YMo2N5 [P4212] by r2SCAN -> calculated density 4.50 g cm⁻³, energy above the convex hull of competing phases 119 meV atom⁻¹, atomisation energy per atom 5.66 eV atom⁻¹